La2Si2O7 in C2/m by DFT (r2SCAN) -> electron effective mass m* 0.55 m_e
Rb3ScPu2Te6 in C2/m by r2SCAN+rVV10 -> electron effective mass m* 20.00 m_e
Ni₂CoV₃P₆O₂₄ in P1 by r2SCAN+U -> electron effective mass m* 32.00 m_e
PuAg₂KCl₆ in R3̄ by r2SCAN+rVV10 -> electron effective mass m* 49.00 m_e
TbScO3 in Pnma by DFT (r2SCAN) -> electron effective mass m* 2.70 m_e
SnLiF₃ in R3m by DFT (r2SCAN) -> electron effective mass m* 0.57 m_e
FeCa₄O₅ in C2/m by r2SCAN+U -> electron effective mass m* 1.00 m_e
ordered Mg₀.₅Cd₀.₅H₂F₄ in F222 by EV93 -> electron effective mass m* 0.62 m_e